First-principles data

Rb5Ag3 in P3m1 by PBE -> unit cell volume (Z = 1) 476.1 Å³
TaV3C2As2 in P3m1 by r2SCAN -> unit cell volume 99.28 Å³, number of atoms in the cell 8, volume per atom 12.41 Å³
GeSb2S4 in R3m by rev-vdW-DF2 -> cell volume (hexagonal axes) 487.3 Å³, number of formula units Z 3, volume per atom 23.20 Å³
TaNi2Zn3 in P4/mmm by PBEsol -> unit-cell volume (6 atoms) 76.87 Å³
K3SbS4 in I-43m by r2SCAN -> unit cell volume (Z = 2) 467.2 Å³
LiAgCdSnSe4 in I-4 by r2SCAN -> unit cell volume (Z = 2) 437.8 Å³
Sc2BiSe in Pmmn by PBEsol -> cell volume 182.8 Å³, number of formula units Z 2, volume per atom 22.85 Å³
Ti3CuAl3Ge2 in P-62m by r2SCAN -> unit cell volume 136.6 Å³, number of formula units Z 1, volume per atom 15.18 Å³
BaCuSi in P63/mmc by r2SCAN -> cell volume 151.0 Å³, number of atoms in the cell 6
Al2TaPO8 in P2 by PBEsol -> conventional cell volume 108.5 Å³, number of atoms in the cell 12, volume per atom 9.039 Å³
Ti2Ru2Co2ZnAl in P-4m2 by r²SCAN+rVV10 -> unit cell volume 102.8 Å³, number of atoms in the cell 8
CuIn2PS2 in I-4m2 by PBEsol -> unit cell volume 267.3 Å³, number of atoms in the cell 12
Ga2SiO5 in P-1 by r2SCAN -> unit cell volume (Z = 4) 321.0 Å³
ordered Mg0.25Zn0.75S0.75Se0.25 in Amm2 by SevenNet-l3i5 (machine-learned potential) -> volume of the unit cell (16 atoms) 348.7 Å³
BeAl2O4 in Pnma by r²SCAN+U -> cell volume (Z = 4) 227.6 Å³, volume per atom 8.130 Å³
MgInCH in P4/mmm by PBEsol -> cell volume 50.20 Å³, number of formula units Z 1
Pt4Pd3Al in Fmmm by EAM (force field) -> volume of the unit cell (Z = 4) 474.8 Å³
AlHTe in Fdd2 by r2SCAN -> unit-cell volume 1252 Å³, number of atoms in the cell 48
Li2CuHfO4 in Imm2 by r2SCAN -> cell volume V (Z = 2) 156.0 Å³
ordered PbS0.5Se0.5 in R-3m by PET-MAD-S 1.6 (machine-learned potential) -> conventional cell volume (hexagonal axes, 12 atoms) 337.6 Å³
Sb3AsTe6 in P21/m by r²SCAN+rVV10 -> volume of the conventional unit cell 672.2 Å³, number of formula units Z 2
InSc3Ag2 in P4/mmm by r2SCAN -> unit-cell volume (6 atoms) 124.6 Å³
Ca2Ni4RhGe3 in P-4m2 by r2SCAN -> unit cell volume 159.5 Å³, number of atoms in the cell 10
ordered Ga2Se1.5S0.5Te in Cm by SevenNet-l3i5 (machine-learned potential) -> volume of the unit cell 591.2 Å³, number of atoms in the cell 20, volume per atom 29.56 Å³
Sc5Co4Pt in P4/mmm by r2SCAN -> cell volume V 159.7 Å³, number of atoms in the cell 10
LiCdAuSn in F-43m by PBEsol -> unit cell volume 300.1 Å³, number of formula units Z 4
ordered WTiS3.5Se0.5 in Pm by GFN1-xTB (tight binding) -> volume of the unit cell 204.3 Å³, number of atoms in the cell 12
CaSO2 in Aea2 by LDA -> unit cell volume 215.2 Å³, number of formula units Z 4
KNa2BN2 in I4/mmm by r²SCANh -> cell volume (12 atoms) 180.7 Å³
Nb in Fm-3m by rSCAN -> unit cell volume 74.31 Å³, number of atoms in the cell 4
AlWReO8 in P2/m by r2SCAN -> unit cell volume 324.9 Å³, number of formula units Z 2, volume per atom 14.77 Å³
CaZnO2 in I41/amd by SevenNet-0 (machine-learned potential) -> unit-cell volume (16 atoms) 194.4 Å³